Simulation summary

- amorphous (SiO<sub>2</sub>)<sub>0.679</sub>(Al<sub>2</sub>O<sub>3</sub>)<sub>0.167</sub>(B<sub>2</sub>O<sub>3</sub>)<sub>0.068</sub>(TiO<sub>2</sub>)<sub>0.086</sub>: r2SCAN with HSE06's shift (remark: a learned potential made the glass) calculated Tauc gap 4.61 eV, refractive index at 633 nm 1.559
- amorphous (SiO<sub>2</sub>)<sub>0.58</sub>(MgO)<sub>0.42</sub>: r2SCAN with HSE06's shift (remark: a learned potential made the glass) calculated Tauc gap 5.879 eV, refractive index at 633 nm 1.568
- amorphous (B<sub>2</sub>O<sub>3</sub>)<sub>0.213</sub>(Al<sub>2</sub>O<sub>3</sub>)<sub>0.206</sub>(GeO<sub>2</sub>)<sub>0.411</sub>(SiO<sub>2</sub>)<sub>0.17</sub>: r2SCAN with HSE06's shift (remark: a learned potential made the glass) calculated Tauc gap 5.268 eV, refractive index at 633 nm 1.569
- amorphous Hf67Zr33 oxynitride with 48% N: r2SCAN with HSE06's shift (remark: a learned potential made the glass) calculated Tauc gap 3.09 eV, refractive index at 633 nm 2.530